When Na₂FeSe₂ (space group Ibam) is calculated with r2SCAN+rVV10, the mass density is 3.82 g/cm^3 and the cohesive energy is 3.47 eV per atom. We ran r2SCAN on WS2, doped with 10^17 cm⁻³ Nb, grown at 900 °C with anion share 0.8 (remark: in holes, at the solubility limit) and found that its log10 doping limit (cm⁻³) is 20.74. We ran PBEsol on elpasolite Cs₂AgSbCl₆ and found that its CBM effective mass is 0.35 m_e. We ran PBE on YZn₁₂ (space group I4/mmm) and found that its net magnetization is 0.00 μB per atom.